Simulation summary

Meep, on r2SCAN+U with the gap of HSE06 predicts that Nd3FeO6 (Cmc21) has a wire-grid polarisation extinction ratio for 248 nm light of 5.1 dB and a WGP transmittance at 248 nm of 83 %.